Calculated properties

Q: What does Stillinger-Weber (force field) give for ordered Cd0.5Zn0.5S (P3m1, No. 156)?
A: The conventional cell volume is 88.62 Å³, the number of atoms in the cell is 4 and the volume per atom is 22.16 Å³.

Q: What does r2SCAN+rVV10 give for SrHgC4 (P6/mmm, No. 191)?
A: The conventional cell volume is 187.4 Å³ and the number of atoms in the cell is 12.

Task: estimate the GGA-PBE result for tetragonal CsAuI3.
Answer: conventional cell volume (Z = 4) 896.8 Å³ and volume per atom 44.84 Å³

Task: estimate the GGA-PBEsol result for NiCoO2 (R-3m, No. 166).
Answer: conventional cell volume (hexagonal axes) 111.7 Å³ and number of atoms in the cell 12

Task: estimate the GGA-PBEsol result for HfTa2AlC3 (R3m, No. 160).
Answer: conventional cell volume (hexagonal axes, 21 atoms) 257.3 Å³ and volume per atom 12.25 Å³

Task: estimate the r2SCAN meta-GGA result for SrMgIn2O5 (Cmcm, No. 63).
Answer: conventional cell volume (36 atoms) 455.0 Å³

Task: estimate the r2SCAN meta-GGA result for PdTi2S4 (Fd-3m).
Answer: conventional cell volume 1033 Å³ and number of formula units Z 8

Task: estimate the r2SCAN meta-GGA result for Sc6P5Se (C2/m, No. 12).
Answer: conventional cell volume (24 atoms) 456.7 Å³ and volume per atom 19.03 Å³

Task: estimate the DFT-LDA result for CuInTe2 (I-42d).
Answer: conventional cell volume (16 atoms) 468.9 Å³

Q: What does r2SCAN meta-GGA give for Mg2ReTcO6 (R3, No. 146)?
A: The conventional cell volume (hexagonal axes, 30 atoms) is 318.6 Å³.

Q: What does r2SCAN+U give for CeMgInCl6 (P-31c, No. 163)?
A: The conventional cell volume is 563.2 Å³, the number of formula units Z is 2 and the volume per atom is 31.29 Å³.

Q: What does GGA-PBEsol give for LaCu4 (I4/mmm)?
A: The conventional cell volume is 162.3 Å³, the number of formula units Z is 2 and the volume per atom is 16.23 Å³.

Q: What does r2SCAN+rVV10 give for Mn2Au3Sb3 (P4/mmm)?
A: The conventional cell volume is 169.3 Å³ and the number of formula units Z is 1.

Q: What does GGA-PBE give for Nb3N5 (Cmcm, No. 63)?
A: The conventional cell volume is 414.8 Å³, the number of formula units Z is 4 and the volume per atom is 12.96 Å³.

Task: estimate the PET-OMAD-S+D3(BJ) (machine-learned potential) result for In6P2As3Sb (Pmm2).
Answer: conventional cell volume 327.6 Å³ and number of atoms in the cell 12

Task: estimate the r2SCAN meta-GGA result for CsKBi3 (Fmmm, No. 69).
Answer: conventional cell volume (Z = 8) 1847 Å³